First-principles data

[r2SCAN meta-GGA] lithium tetraselenophosphate (Li3PSe4) [Pmn21, orthorhombic]: ρ_calc = 3.29 g/cm³, energy above the lowest-energy combination of other phases = 14 meV atom⁻¹, cohesive energy Ec = 3.18 eV/atom